First-principles data

* α-trilithium nitride: DFT-LDA volume of the unit cell (4 atoms) 43.11 Å³
* Na2C2O4 (P-1): PBE0 volume of the unit cell (8 atoms) 98.16 Å³
* Ga₄Nb (P4/nmm): GGA-PBE volume of the unit cell 167.1 Å³, number of atoms in the cell 10
* SnPbMgSe₃ (P3m1): HSE volume of the unit cell (6 atoms) 154.3 Å³, volume per atom 25.72 Å³
* Ga₂Ti₆Se (Fm3̄m): GGA-PBEsol volume of the unit cell (Z = 4) 622.3 Å³
* LiCrS2 (R-3m): GGA-PBE volume of the unit cell (hexagonal axes, 12 atoms) 189.2 Å³
* W₂NbHfC₄ (Pmm2): PET-OMAD-S (machine-learned potential) volume of the unit cell (Z = 1) 86.95 Å³
* Mn2RuGa3 (P4/mmm): r2SCAN+rVV10 volume of the unit cell (Z = 1) 83.92 Å³
* ZrSiO₄ (zirconium(IV) silicate) (F4̄3m): rigid-ion Morse (force field) volume of the unit cell (Z = 4) 584.9 Å³
* Ga₂Mg₃N₄ (P4₂/n): r²SCAN volume of the unit cell (36 atoms) 446.8 Å³
* HgO (P3221): DFT-LDA volume of the unit cell 91.96 Å³, number of formula units Z 3
* Mn₂LiAsS (P4/nmm): r²SCAN volume of the unit cell (10 atoms) 190.1 Å³
* TaRuRhAl (P4mm): r²SCAN volume of the unit cell 58.24 Å³, number of formula units Z 1
* ZnPtLa (P6̄m2): GGA-PBEsol volume of the unit cell 64.95 Å³, number of formula units Z 1
* CdSnSTe (R3m): TPSS volume of the unit cell (hexagonal axes, 12 atoms) 376.7 Å³, volume per atom 31.39 Å³
* Cs₂NiC₄N₄ (I4/mcm): r²SCAN volume of the unit cell 927.5 Å³, number of atoms in the cell 44
* SnBe₂SiN₄ (I4̄2m): SevenNet-0+D3(BJ) (machine-learned potential) volume of the unit cell 151.9 Å³, number of formula units Z 2
* Ga₇AlN₈ (P3m1): r²SCAN volume of the unit cell 180.0 Å³, number of formula units Z 1
* Co3Zn (Fm-3m): r²SCAN volume of the unit cell 181.4 Å³, number of atoms in the cell 16, volume per atom 11.34 Å³
* ordered Ge₀.₅Si₀.₅O₂ (C2): r²SCAN volume of the unit cell (24 atoms) 367.0 Å³
* w-aluminium nitride: GGA-PBE volume of the unit cell 42.24 Å³, number of atoms in the cell 4, volume per atom 10.56 Å³
* Cd₆Te₅S (Cm): r2SCAN+rVV10 volume of the unit cell (Z = 2) 787.2 Å³
* BiGaCa₃Ba₃O₂ (P4̄m2): DFT-LDA volume of the unit cell 250.2 Å³, number of atoms in the cell 10
* IrFeV₄Ta₂ (Pm): r²SCAN volume of the unit cell (8 atoms) 113.5 Å³, volume per atom 14.19 Å³